Computed values

[r2SCAN] Sc6GeS3 in P2_1/m: energy above hull = 57 meV/atom, cohesive energy = 5.15 eV/atom, states at Fermi level = 0.68 per eV per atom, unenhanced Sommerfeld coefficient = 16.0 mJ/(mol K²), density = 3.67 g/cm³
[r2SCAN+rVV10] BaLaMnSe3 in Cmcm: energy above hull = 105 meV/atom, cohesive energy = 4.85 eV/atom, states at Fermi level = 0.41 per eV per atom, unenhanced Sommerfeld coefficient = 5.82 mJ/(mol K²), density = 5.55 g/cm³
[r2SCAN, harmonic, at constant volume] Rb2KAg9Au6 in P6/mmm: harmonic heat capacity at 298 K by r2SCAN = 439 J/(mol K)
[r2SCAN, harmonic] PaOs2 in C222_1: ratio of the lowest phonon gap's upper edge to its lower (1 if there is no gap) by r2SCAN = 1, zero-point energy by r2SCAN = 20.0 meV per atom, vibrational entropy at 298 K by r2SCAN = 132.3 J/(mol K)
[PBEsol+DMFT] Co9ZnGa2 in P4/mmm, on the lattice of Cu9ZnGa2: electronic heat capacity coefficient γ = 304.2 mJ/(mol K²)
[r2SCAN+rVV10] LaYSbAs in R3m: energy above hull = 55 meV/atom, cohesive energy = 5.23 eV/atom, states at Fermi level = 0.10 per eV per atom, unenhanced Sommerfeld coefficient = 0.92 mJ/(mol K²), density = 5.99 g/cm³, formation energy with spin-orbit coupling = -1.623 eV/atom
[r2SCAN] Cu7In3:Pt (7 Pt_Cu per 28 Cu sites) (remark: it fails the test of stability): volume change on forming from the elements = -8.91 %, heat of formation = -0.214 eV/atom, energy above competing phases = 0.076 eV/atom
[r2SCAN] Cs2RbPa2O7 in I4/mmm: energy above hull = 31 meV/atom, cohesive energy = 5.83 eV/atom, states at Fermi level = 0.47 per eV per atom, unenhanced Sommerfeld coefficient = 13.3 mJ/(mol K²), density = 6.61 g/cm³, formation energy with spin-orbit coupling = -2.978 eV/atom
[PET-OMAD-S (machine-learned potential)] β-Ga2Se3 in Cc: lowest optical phonon at the zone centre (negative if imaginary) = 51.10 cm⁻¹, mean linear thermal expansion coefficient at 300 K = 13.82 10⁻⁶/K, mean Grüneisen parameter at 300 K = 0.791, heat capacity at constant pressure at 300 K = 119.15 J/(mol K), entropy at 298.15 K = 185.35 J/(mol K); vs expt.: linear thermal expansion coefficient = 8.9 10⁻⁶/K (monoclinic); Ga2Se3 (phase not stated): standard entropy = 194.14 J/(mol K) (298 K); Ga2Se3 (α, F-43m): heat capacity = 116.3 J/(mol K) (298 K)
[r2SCAN] FePd7Cu4 in P-3m1: energy above hull = 48 meV/atom, cohesive energy = 4.17 eV/atom, states at Fermi level = 0.46 per eV per atom, unenhanced Sommerfeld coefficient = 13.1 mJ/(mol K²), density = 10.66 g/cm³
[r2SCAN, harmonic] PdSn2 in Fm-3m: ratio of the lowest phonon gap's upper edge to its lower (1 if there is no gap) by r2SCAN = 1, zero-point energy by r2SCAN = 20.1 meV per atom, vibrational entropy at 298 K by r2SCAN = 130.2 J/(mol K)
[r2SCAN] Ni2Zn in P2/m: energy above hull = 31 meV/atom, cohesive energy = 3.73 eV/atom, states at Fermi level = 0.74 per eV per atom, unenhanced Sommerfeld coefficient = 5.25 mJ/(mol K²), density = 9.04 g/cm³
[r2SCAN] CaNbO3 in Pnma: volume at 300 K = 12.36 Å³/atom, density at 300 K = 4.86 g/cm³, static bulk modulus = 179 GPa, bulk modulus at 0 K = 175 GPa, bulk modulus at 300 K = 172 GPa, heat capacity at constant pressure at 300 K = 103.5 J/(mol K)
[r2SCAN] ThPtPb in F-43m: energy above hull = 0.0 meV/atom, cohesive energy = 5.85 eV/atom, states at Fermi level = 0.002 per eV per atom, unenhanced Sommerfeld coefficient = 0.012 mJ/(mol K²), density = 13.04 g/cm³, formation energy with spin-orbit coupling = -1.031 eV/atom
[r2SCAN] Tl3AuO6 in P-1: energy above hull = 24 meV/atom, cohesive energy = 3.29 eV/atom, states at Fermi level = 0.019 per eV per atom, unenhanced Sommerfeld coefficient = 0.5 mJ/(mol K²), density = 10.97 g/cm³, formation energy with spin-orbit coupling = -0.600 eV/atom
[r2SCAN] BiMnS2Br in C2/m: isochoric heat capacity (50 K) = 48.0 J/(mol K), isochoric heat capacity (100 K) = 84.5 J/(mol K), isochoric heat capacity (200 K) = 111.0 J/(mol K), isochoric heat capacity (298 K) = 118.0 J/(mol K), isochoric heat capacity (600 K) = 123.0 J/(mol K), isochoric heat capacity (1000 K) = 124.0 J/(mol K)